Simulation summary

cubic La1 Zn13 (space group Fm3̄c, No. 226) was studied in r2SCAN (remark: metallic, and in good metals electrons carry most of the heat), where its Pugh ratio (K/G) equals 1.90, its vl equals 4.61 km s⁻¹, its transverse sound velocity equals 2.56 km s⁻¹, its mean acoustic wave velocity equals 2.85 km s⁻¹, its Debye temperature TD equals 340 K and its κL,min equals 0.87 W/m·K.
orthorhombic Ag2 Ca2 Si1 (space group Immm, No. 71) was studied in r2SCAN, where its calcium 3d density of states at the Fermi energy per eV per calcium atom equals 0.28, its silver 4d density of states at the Fermi energy per eV per silver atom equals 0.021 and its silicon 3p density of states at the Fermi energy per eV per silicon atom equals 0.19.
Within r2SCAN, triclinic Ca2 Ga1 N3 Sn1 (space group P1̄, No. 2) is found to have a theoretical density of 4.84 g cm⁻³, an E_hull (compound itself excluded from the hull) of 59 meV/atom and an E_coh of 4.23 eV atom⁻¹.
Within r²SCAN+rVV10, Ba₂HfS₄ (001) on a RbO (001) substrate is found to have a work of separation of 0.25 J m⁻², a shortest interatomic distance across the interface of 3.33 angstrom and an interfacial dipole of 1.64 eV.
Within r²SCAN+rVV10, Ca (111) on a HfB₁₂ (111) substrate is found to have a work of separation of 3.33 J m⁻², a shortest interatomic distance across the interface of 2.47 angstrom and a work function of Ca minus that of HfB₁₂ of -2.53 eV.
Within r2SCAN, NiIr4In5 (space group P4/mmm) is found to have a ρλ product along the least favorable axis of 15.1 ×10⁻¹⁶ Ω m².
Within r2SCAN, tetragonal Ba1 Ca2 O7 Ti2 (space group I4/mmm, No. 139) is found to have a bulk modulus B of 160 GPa.
Within r2SCAN, hexagonal Ag3 Mg1 Zn3(101̄0) surface (space group P6₃/m, No. 176) (13.0 Å thick film) is found to have a N(E) within ~0.2 eV of EF of 0.285 states/eV per atom.
tetragonal B2 Ir5 Mg2 Ni1(310) surface (space group P4/mbm, No. 127) (terminated by Mg over Mg and B) was studied in r2SCAN, where its work function equals 4.79 eV.
Within r2SCAN, ilmenite-type zinc metasilicate is found to have a lowest zone-center optical phonon frequency (negative if imaginary) of 147.6 cm-1, an average lattice thermal conductivity at 300 K of 12.79 W/m·K, a lattice thermal conductivity κ⊥ (normal to c) at 300 K of 14.75 W/m·K and an isotopically pure lattice thermal conductivity κ_pure at 300 K, averaged over x, y and z of 13.10 W/m·K.
Sr2Cu(HSeO3)2(SeO3)2 (space group P-1) was studied in r2SCAN, where its magnetic moment equals 0.00 μ_B/atom.
orthorhombic Bi2 Ca1 O5 (space group Cmcm, No. 63) was studied in r²SCAN+SOC (remark: The undoped crystal's own electrons and holes change the coefficient by 10 μV/K or more up to 10²¹ per cm³ at 300 K, up to 10²¹ at 600 K and up to 10²¹ at 900 K, and the second set's often at heavier doping and lower temperature too. Those values, of which some even have their sign reversed, hang on the overlap, and on giving electrons and holes the same relaxation time. r2SCAN can close a real gap. HSE06 gives these bands no gap), where its Seebeck coefficient Sc of the undoped material at 600 K equals -8 μV K⁻¹ and its Seebeck coefficient Sc of the undoped material at 900 K equals -12 μV K⁻¹.